[PBEsol+DMFT] Nb2C (P-3m1), +0.8% biaxial strain in the (10-10) plane: γ = 2.679 mJ/(mol K²) [experiment: unstrained NbC0.5 (alloy, orthorhombic): Sommerfeld coefficient 0.839 mJ/(mol K²)]
[r2SCAN] orthorhombic AgAsS (Pnma, no. 62): constant-volume heat capacity at 50 K = 29.7 J/(mol K), constant-volume heat capacity at 100 K = 48.9 J/(mol K), constant-volume heat capacity at 200 K = 65.1 J/(mol K), constant-volume heat capacity at 298 K = 69.9 J/(mol K), constant-volume heat capacity at 600 K = 73.5 J/(mol K), constant-volume heat capacity at 1000 K = 74.4 J/(mol K)
[r2SCAN] cubic intermetallic Nb6VRh (Pm-3, no. 200): energy above the ground-state hull = 35 meV per atom, cohesive energy per atom = 6.23 eV per atom, density of states at the Fermi level = 1.01 per eV per atom, unrenormalized Sommerfeld coefficient γ0 = 19.04 mJ/(mol K²), D_calc = 8.59 g/cm^3
[r2SCAN] tetragonal La5GeSi2 (I4/mcm, no. 140): energy above the ground-state hull = 3 meV per atom, cohesive energy per atom = 4.84 eV per atom, density of states at the Fermi level = 0.64 per eV per atom, unrenormalized Sommerfeld coefficient γ0 = 12.08 mJ/(mol K²), D_calc = 5.99 g/cm^3
[r2SCAN] monoclinic K2IrOs3O12 (potassium iridium osmium oxide) (C2, no. 5): energy above the ground-state hull = 39 meV per atom, cohesive energy per atom = 4.99 eV per atom, density of states at the Fermi level = 0.33 per eV per atom, unrenormalized Sommerfeld coefficient γ0 = 13.9 mJ/(mol K²), D_calc = 6.68 g/cm^3, DFT+SOC formation energy = -1.268 eV per atom
[r2SCAN] monoclinic ordered Sr0.5Ca0.5N2 (C2, no. 5): energy above the ground-state hull = 27 meV per atom, cohesive energy per atom = 4.46 eV per atom, density of states at the Fermi level = 0.26 per eV per atom, unrenormalized Sommerfeld coefficient γ0 = 1.83 mJ/(mol K²), D_calc = 3.59 g/cm^3
[r2SCAN] tetragonal HfCo2B2 (hafnium cobalt boride) (I4/mmm, no. 139): energy above the ground-state hull = 14 meV per atom, cohesive energy per atom = 6.27 eV per atom, density of states at the Fermi level = 0.32 per eV per atom, unrenormalized Sommerfeld coefficient γ0 = 3.80 mJ/(mol K²), D_calc = 10.56 g/cm^3, DFT+SOC formation energy = -0.630 eV per atom
[r2SCAN] NiAl with Ag substituted for 1 of the 10 Ni atoms: volume change relative to the constituent elements = -10.4 %, formation enthalpy = -0.589 eV/atom, energy relative to the lowest-energy decomposition products = 0.047 eV/atom
[r2SCAN+rVV10] Ba2UTaS6 (R-3m): energy above the ground-state hull = 62 meV per atom, cohesive energy per atom = 5.62 eV per atom, density of states at the Fermi level = 0.22 per eV per atom, unrenormalized Sommerfeld coefficient γ0 = 5.1 mJ/(mol K²), D_calc = 5.76 g/cm^3, DFT+SOC formation energy = -1.898 eV per atom
[r2SCAN] hexagonal Mn2Ta9S6 (manganese tantalum sulfide) (P-62m, no. 189): energy above the ground-state hull = 35 meV per atom, cohesive energy per atom = 6.40 eV per atom, density of states at the Fermi level = 0.52 per eV per atom, unrenormalized Sommerfeld coefficient γ0 = 21.1 mJ/(mol K²), D_calc = 10.47 g/cm^3, DFT+SOC formation energy = -0.764 eV per atom
[r2SCAN] double perovskite Ba2LuReO6: energy above the ground-state hull = 0.0 meV per atom, cohesive energy per atom = 6.23 eV per atom, density of states at the Fermi level = 0.43 per eV per atom, unrenormalized Sommerfeld coefficient γ0 = 10.0 mJ/(mol K²), D_calc = 8.48 g/cm^3, DFT+SOC formation energy = -2.931 eV per atom
[r2SCAN] orthorhombic Zr4O (zirconium oxide) (Cmce, no. 64): energy above the ground-state hull = 13 meV per atom, cohesive energy per atom = 6.33 eV per atom, density of states at the Fermi level = 0.60 per eV per atom, unrenormalized Sommerfeld coefficient γ0 = 7.05 mJ/(mol K²), D_calc = 6.59 g/cm^3